DFT results

crystal	symmetry	system	method	atomic volume [Å3/atom]
MgTi4Fe3Co2	#166	treated as non-magnetic	r²SCAN	12.7